- BiAlCa<sub>2</sub>O<sub>6</sub> in I4/m, no. 87: r2SCANh calculated electronic band gap 2.9 eV
- Na2Al2Si3O10·3H2O in Cc: r²SCAN second-order elastic constant C<sub>46</sub> -6.3 GPa
- SbTeI in C2/m: r2SCAN+rVV10 shifted to the HSE06 gap refractive index n (λ → ∞) 3.42, ε<sub>∞</sub> 11.7, n at 589 nm 4.48, long-wavelength birefringence 0.598, Δn(589 nm) 1.545, threshold energy for direct absorption of 1 per micrometer 1.67 eV
- Rh<sub>3</sub>Cr in Pm-3m, no. 221: rMGGAC calculated electronic band gap 0.0 eV
- NbTaC<sub>2</sub> in P4/mmm, no. 123: r²SCAN phonon energy ħω below which 50% of the resistivity ρ(77 K) arises 15 meV
- Zn<sub>2</sub>Rh<sub>2</sub>Y in P4/mbm, no. 127, (101)-oriented surface, film 11.2 angstroms in thickness: LDA WF 3.1 eV
- Nd<sub>2</sub>CaPo<sub>4</sub> in P2/m, no. 10: r2SCAN+rVV10 shifted to the HSE06 gap (remark: 4f levels left out) calculated optical absorption onset relative to E<sub>g</sub> 1.13 eV, threshold energy for direct absorption of 10 per micrometer 2.12 eV, direct absorption coefficient at 589 nm 8.8 per μm, photovoltaic efficiency limit of a 0.5 μm film from direct optical transitions 8.7 %
- Ba<sub>5</sub>O<sub>6</sub>H<sub>2</sub> in P-3m1, no. 164: r2SCAN+rVV10 ΔE<sub>hull</sub> 46 meV/atom, cohesion energy 4.99 eV atom⁻¹, ρ 5.31 g/cc
- Sn<sub>6</sub>MoV<sub>8</sub>CsSb<sub>5</sub> in Cmmm, no. 65: r2SCAN+rVV10 mean specific surface energy of the Wulff polyhedron 0.65 J m⁻², fractional area of the dominant set of symmetry-equivalent faces on the Wulff polyhedron 68 %
- W<sub>3</sub>Ti in Fm-3m, no. 225, (111)-oriented surface, outermost layer half a layer of Ti, subsurface W: r²SCAN average surface stress (f<sub>xx</sub> + f<sub>yy</sub>)/2 (positive in tension) 2.0 N/m
- PuSr<sub>2</sub>CsO<sub>5</sub> in Immm, no. 71: HSE06 calculated minimum vertical gap between the valence and conduction bands 2.97 eV
- Co3Pt in I4/mmm: r²SCAN intensity reflection coefficient at 450 nm 63 %, intensity reflection coefficient at 550 nm 64 %, intensity reflection coefficient at 633 nm 65 %, intensity reflection coefficient at 650 nm 65 %